Calculated properties

When CdHgSe₂ (Pmn2₁, #31) is calculated with r2SCAN+rVV10, the electron density of states mass is 0.022 m_e, the effective density of conduction states at 300 K is 8.4e+16 per cm³, the distance to the next conduction band is 2.78 eV, the hole mass is 0.67 m_e, the hole density of states mass is 1.2 m_e and the effective density of valence states at 300 K is 3.4e+19 per cm³.
When Li6MnFe(CO3)2(PO4)2 (Pm) is calculated with r2SCAN+U, the electron density of states mass is 25 m_e, the effective density of conduction states at 300 K is 3.1e+21 per cm³, the distance to the next conduction band of its spin is 0.24 eV, the hole density of states mass is 22 m_e, the effective density of valence states at 300 K is 2.7e+21 per cm³ and the distance to the next valence band of its spin is 0.15 eV.
We ran r²SCAN on RbPr(CO3)2 (C2/c) and found that its electron density of states mass is 1.4 m_e, its effective density of conduction states at 300 K is 4e+19 per cm³, its distance to the next conduction band is 0.26 eV, its hole mass is 6.1 m_e, its hole density of states mass is 8.6 m_e and its effective density of valence states at 300 K is 6.3e+20 per cm³.
When C13H11N3O2S (P-1) is calculated with r2SCAN+rVV10, the electron density of states mass is 6.4 m_e, the effective density of conduction states at 300 K is 4.1e+20 per cm³, the distance to the next conduction band is 0.13 eV, the hole mass is 7.3 m_e, the hole density of states mass is 7.8 m_e and the effective density of valence states at 300 K is 5.4e+20 per cm³.
When HgLaRbTe₃ (Cmcm, #63) is calculated with r2SCAN+rVV10, the electron density of states mass is 0.25 m_e, the effective density of conduction states at 300 K is 3.2e+18 per cm³, the distance to the next conduction band is 0.73 eV, the hole mass is 0.61 m_e, the hole density of states mass is 0.86 m_e and the effective density of valence states at 300 K is 2e+19 per cm³.
We ran r2SCAN+rVV10 on C₂₄H₁₆N₂ (Cm, #8) and found that its electron density of states mass is 9.5 m_e, its effective density of conduction states at 300 K is 7.4e+20 per cm³, its distance to the next conduction band is 0.00 eV, its hole density of states mass is 22 m_e, its effective density of valence states at 300 K is 2.5e+21 per cm³ and its distance to the next valence band is 0.06 eV.
We ran r2SCAN+rVV10 on CsSbSn (P6₃mc, #186) and found that its electron density of states mass is 0.14 m_e, its effective density of conduction states at 300 K is 1.3e+18 per cm³, its distance to the next conduction band is 0.35 eV, its hole mass is 0.30 m_e, its hole density of states mass is 0.75 m_e and its effective density of valence states at 300 K is 1.6e+19 per cm³.
When Ge2As2Se5 (P-3m1) is calculated with r2SCAN+rVV10, the electron density of states mass is 0.96 m_e, the effective density of conduction states at 300 K is 2.4e+19 per cm³, the distance to the next conduction band is 0.17 eV, the hole mass is 0.32 m_e, the hole density of states mass is 1.6 m_e and the effective density of valence states at 300 K is 5.3e+19 per cm³.